DFT results

compound & space group & case & theory & remark & result \\
\hline
MnPaSe$_3$ & No. 63 & - & r2SCAN meta-GGA & - & mean electron mass 9.90 electron masses \\
C$_5$H$_4$N$_2$O$_5$Pb & No. 14 & - & r2SCAN+rVV10 & - & distance to the next valence band 0.00 eV \\
Ta$_4$NbGe & No. 38 & - & PET-OMat-S (machine-learned potential) & - & energy of formation -0.10 eV per atom \\
Hf3Ir & I-42m & - & r2SCAN meta-GGA & - & bulk modulus 142 GPa \\
CuAs$_2$O$_4$ (copper(II) metaarsenite) & No. 135 & - & r2SCAN meta-GGA & - & mean phonon frequency (Cu) 211 cm-1; mean phonon frequency (As) 223 cm-1; mean phonon frequency (O) 431 cm-1 \\
Sn$_5$As$_6$ & No. 164 & - & r2SCAN meta-GGA & - & bulk modulus 38 GPa \\
Al$_2$Ga$_2$TiO$_8$ & No. 12 & - & DFT (PBEsol) & - & static permittivity 34.7 \\
V$_2$Mn & No. 139 & - & r2SCAN meta-GGA & The state that began with all its spins parallel has lost its moments, and lies 1.8 meV per spin above this order in r2SCAN, which is far less than parallel spins do in the model. So its spins don't follow the model, and none of these values can be relied on & mean field temperature 934 K; Curie Weiss temperature -3350 K \\
Li$_2$MgPt$_2$O$_6$ & No. 12 & - & HSE06 hybrid DFT & - & calculated least direct gap 4.01 eV; calculated band gap with spin-orbit coupling 3.71 eV; calculated least direct gap with spin-orbit coupling 3.89 eV \\
HfRuZn$_4$ & No. 216 & - & r2SCAN meta-GGA & - & mean electron mass 1.10 electron masses \\
Dy$_6$H$_8$S$_5$ & No. 166 & - & r2SCAN+rVV10 & - & energy of formation -1.61 eV per atom \\
SrMgSbBr & No. 166 & - & r2SCAN+rVV10 & - & field gradient Vzz (Sr) 1.99 ×10²¹ V/m²; field gradient's asymmetry (Sr) 0.00; quadrupole coupling size (Sr) 14.7 MHz; highest NQR line (Sr) 2.44 MHz; field gradient Vzz (Mg) 0.041 ×10²¹ V/m²; field gradient's asymmetry (Mg) 0.00 \\
ZnGa$_2$Se$_4$ (zinc gallium selenide) & No. 111 & T = 300 K & r2SCAN meta-GGA & - & cubic forces at classical thermal displacements percent of harmonic 18; four phonon percent of heat carrying phonons scattering 9; tunnelling percent of conductivity 1 \\
NaLiCdTiO$_4$ & No. 82 & - & M08-SO & - & calculated smallest direct gap 7.756 eV \\
CdRhPuO$_6$ & No. 163 & - & r2SCAN+U & - & field gradient Vzz (Cd) -3.03 ×10²¹ V/m²; field gradient's asymmetry (Cd) 0.00; field gradient Vzz (Rh) -3.56 ×10²¹ V/m²; field gradient's asymmetry (Rh) 0.00; field gradient Vzz (O) -7.71 ×10²¹ V/m²; field gradient's asymmetry (O) 0.58 \\
ZnGaAlTe$_2$Se$_2$ & No. 1 & - & r2SCAN and r2SCAN+rVV10 & signs depend on the cell's orientation & Pockels coefficient (r63) 3.57 pm/V; Pockels coefficient (r52) 3.48 pm/V; Pockels coefficient (r41) 3.44 pm/V; Pockels coefficient (r11) 0.70 pm/V; Pockels coefficient (r43) 0.65 pm/V; Pockels coefficient (r22) 0.64 pm/V \\
Cu2CdSiSe4 & Pmn21 & Cu vacancy & r2SCAN with HSE06 band edges & - & transition level above valence band (0/-1) 0.07 eV; transition level below conduction band (0/-1) 1.50 eV \\
Sr$_2$RhIr$_3$Sn$_4$ & No. 115 & - & r2SCAN meta-GGA & - & colour CIELAB (L*) 79; colour CIELAB (a*) 0.00; colour CIELAB (b*) 6; colour CIELAB (C*) 6 \\
BaRuIrO6 & P312 & - & r2SCAN meta-GGA & - & gap slope with pressure -6.2 meV/GPa; calculated gap slope with log volume 0.53 eV; calculated least direct gap slope with log volume 0.13 eV; log moment slope with log volume 0.47; hydrostatic bulk modulus 85.4 GPa \\
β-Al$_{0.5}$In$_{0.25}$Ga$_{1.25}$O$_3$–β-(Al$_x$Ga$_{1-x}$)$_2$O$_3$ (x = 0.25) heterointerface on β-In$_{0.25}$Ga$_{1.75}$O$_3$(010) & - & - & a dielectric-dependent hybrid + spin-orbit coupling & this method failed a lab check: barrier for holes & hole barrier from the first layer into the second -0.0109 eV \\
SrCuPtGe$_2$ & No. 119 & (100) surface, film thickness 12.9 Å & optB86b-vdW & - & work function 3.91 eV \\
NiP$_2$O$_7$ & No. 148 & - & r2SCAN+U & - & energy of formation -1.81 eV per atom \\
MnFeS$_3$ & No. 11 & - & r2SCAN meta-GGA & - & bulk modulus 56 GPa \\
HgInPSe & No. 160 & (11$\bar{2}$0) surface, film thickness 10.5 Å & WC & - & surface ionization energy 5.20 eV \\